Computed values

r2SCAN meta-GGA predicts that cubic TlNi6Y12 (100) [Im-3, cubic] has a surface energy per unit area of 1.22 J m-2.